First-principles data

[r2SCAN] AlGaAsP [I2₁2₁2₁]: magnetic moment = 0.00 μB per formula unit
[r2SCAN+rVV10] PtGeIrAsS2 [Pc]: magnetic moment = 0.00 μB/formula unit
[r2SCAN] CeLi₂Se₂S [Cmmm]: total spin moment = 0.00 μB/formula unit
[HSE06] NiAs2O6 [P42/mnm]: net moment = 0.00 μB/formula unit